DFT results

CaCu7Ni5 [Imm2]
functional: r2SCAN
states at the Fermi level per eV per atom of its element (Ca 3d): 0.13
states at the Fermi level per eV per atom of its element (Ni 3d): 0.91
states at the Fermi level per eV per atom of its element (Cu 3d): 0.12

HfTiAs2 [P63mc]
functional: r2SCAN
states at the Fermi level per eV per atom of its element (Hf 5d): 0.43
states at the Fermi level per eV per atom of its element (Ti 3d): 1.00
states at the Fermi level per eV per atom of its element (As 4s): 0.003
states at the Fermi level per eV per atom of its element (As 4p): 0.042

SrLa5Se8 [I-4]
functional: r²SCAN+rVV10
states at the Fermi level per eV per atom of its element (Sr 4d): 0.22
states at the Fermi level per eV per atom of its element (La 5d): 1.07
states at the Fermi level per eV per atom of its element (La 4f): 0.37
states at the Fermi level per eV per atom of its element (Se 4p): 0.067

BaPd2Sn2 [C2/m]
functional: r2SCAN
states at the Fermi level per eV per atom of its element (Ba 5d): 0.56
states at the Fermi level per eV per atom of its element (Pd 4d): 0.24
states at the Fermi level per eV per atom of its element (Sn 5s): 0.057
states at the Fermi level per eV per atom of its element (Sn 5p): 0.60

Ga2SnY2 [Cmmm]
functional: r2SCAN
states at the Fermi level per eV per atom of its element (Y 4d): 0.64
states at the Fermi level per eV per atom of its element (Ga 4s): 0.055
states at the Fermi level per eV per atom of its element (Ga 4p): 0.19
states at the Fermi level per eV per atom of its element (Sn 5s): 0.13
states at the Fermi level per eV per atom of its element (Sn 5p): 0.34

Ca2InPt3Si4 [P-4m2]
functional: r2SCAN
states at the Fermi level per eV per atom of its element (Ca 3d): 0.27
states at the Fermi level per eV per atom of its element (Pt 5d): 0.23
states at the Fermi level per eV per atom of its element (In 5s): 0.024
states at the Fermi level per eV per atom of its element (In 5p): 0.16
states at the Fermi level per eV per atom of its element (Si 3p): 0.37

MgPt2 [C2/m]
functional: r2SCAN
states at the Fermi level per eV per atom of its element (Pt 5d): 0.60

Ge4MoTi [C2/m]
functional: r2SCAN
states at the Fermi level per eV per atom of its element (Ti 3d): 0.89
states at the Fermi level per eV per atom of its element (Mo 4d): 0.44
states at the Fermi level per eV per atom of its element (Ge 4s): 0.022
states at the Fermi level per eV per atom of its element (Ge 4p): 0.13

B7RuZr3 [Cmcm]
functional: r2SCAN
states at the Fermi level per eV per atom of its element (Zr 4d): 0.56
states at the Fermi level per eV per atom of its element (Ru 4d): 0.88
states at the Fermi level per eV per atom of its element (B 2p): 0.11

CrNi3Rh4 [Pmma]
functional: r2SCAN
states at the Fermi level per eV per atom of its element (Cr 3d): 1.08
states at the Fermi level per eV per atom of its element (Ni 3d): 1.33
states at the Fermi level per eV per atom of its element (Rh 4d): 0.93

Pt7Sr2 [R-3m]
functional: r2SCAN
states at the Fermi level per eV per atom of its element (Sr 4d): 0.12
states at the Fermi level per eV per atom of its element (Pt 5d): 0.46

Ba2Pd4CuSn3 [P-4m2]
functional: r2SCAN
states at the Fermi level per eV per atom of its element (Ba 5d): 0.51
states at the Fermi level per eV per atom of its element (Pd 4d): 0.26
states at the Fermi level per eV per atom of its element (Cu 3d): 0.12
states at the Fermi level per eV per atom of its element (Sn 5s): 0.043
states at the Fermi level per eV per atom of its element (Sn 5p): 0.75

Ag6BaLa5 [Cmmm]
functional: r2SCAN
states at the Fermi level per eV per atom of its element (Ba 5d): 0.76
states at the Fermi level per eV per atom of its element (La 5d): 1.08
states at the Fermi level per eV per atom of its element (La 4f): 0.13
states at the Fermi level per eV per atom of its element (Ag 4d): 0.064

Al3Fe4Ti [P4/mmm]
functional: r2SCAN
states at the Fermi level per eV per atom of its element (Ti 3d): 0.15
states at the Fermi level per eV per atom of its element (Fe 3d): 0.63
states at the Fermi level per eV per atom of its element (Al 3p): 0.12

Co4InS8 [F-43m]
functional: r2SCAN
states at the Fermi level per eV per atom of its element (Co 3d): 1.10
states at the Fermi level per eV per atom of its element (In 5s): 0.002
states at the Fermi level per eV per atom of its element (In 5p): 0.053
states at the Fermi level per eV per atom of its element (S 3p): 0.77

B2CoRu2 [P4/mbm]
functional: r2SCAN
states at the Fermi level per eV per atom of its element (Co 3d): 0.88
states at the Fermi level per eV per atom of its element (Ru 4d): 0.72
states at the Fermi level per eV per atom of its element (B 2p): 0.087